EAM (force field) predicts that CoPd (R-3m, No. 166) has a unit-cell volume (hexagonal axes, Z = 3) of 79.26 Å³.